r²SCAN+rVV10 gives C4H4MnN8O2 [P2_1/c] a mean phonon frequency (Mn) of 186 cm-1, a mean phonon frequency (C) of 863 cm-1, a mean phonon frequency (O) of 469 cm-1, a mean phonon frequency (N) of 682 cm-1 and a mean phonon frequency (H) of 1663 cm-1.
r²SCAN+rVV10 gives Na2HfCl6 [R-3] a mean phonon frequency (Na) of 156 cm-1, a mean phonon frequency (Hf) of 119 cm-1 and a mean phonon frequency (Cl) of 175 cm-1.
DFT-r2SCAN predicts that IrO2F [Cc] has a mean phonon frequency (Ir) of 197 cm-1, a mean phonon frequency (O) of 479 cm-1 and a mean phonon frequency (F) of 336 cm-1.